r2SCAN gives Ca2GeN2 (Cmce) a volume of the conventional unit cell (Z = 8) of 627.6 Å³ and a volume per atom of 15.69 Å³.